Computed values

| Crystal | Symmetry | Method | Result |
|---|---|---|---|
| CdZnCa₄As₄ | Cm | rev-vdW-DF2 | cell volume 490.3 Å³; number of atoms in the cell 20; volume per atom 24.52 Å³ |
| C₄H₈S₂Br₂ | C2 | r2SCAN+D4 | cell volume (Z = 2) 433.3 Å³ |